DFT results

When CsClF6 [R-3] (-0.8% biaxial strain parallel to (0001)) is calculated with r2SCAN (remark: doubtful: two programs disagree under PBEsol), the min. optical phonon freq. at Γ (imag. as negative) is 69.24 cm-1.